Computed values

When substitutional Nb on the Zr site (Nb_Zr) in Cs2Ac2ZrSe6 in C2/m is calculated with r2SCAN+rVV10 with HSE06 band edges, the E(+/0) - E_VBM is 1.43 eV, the E_CBM - E(+/0) is 1.25 eV, the E(0/-) - E_VBM is 1.98 eV, the E_CBM - E(0/-) is 0.70 eV, the E(-/2-) - E_VBM is 2.65 eV and the E_CBM - E(-/2-) is 0.03 eV.

When Cu2Ga2GeO6 in C2/m (at 9 gigapascals) is calculated with DD-r2SCANH, the theoretical minimum direct band gap is 3.591 eV.

We ran r2SCAN + spin-orbit coupling on electron transport in ilmenite-type magnesium metagermanate and found that its thermoelectric power at room temperature and a carrier density of 1e+18 cm⁻³ is -362 μV K⁻¹, its thermoelectric power at room temperature and a carrier density of 1e+19 cm⁻³ is -176 μV K⁻¹ and its thermoelectric power at room temperature and a carrier density of 1e+20 cm⁻³ is -51 μV K⁻¹.

We ran DFT (LDA) on the (100) surface of BaZn3Ga in I4mm (9.0 Å film) (remark: doubtful) and found that its work function φ is 3.60 eV.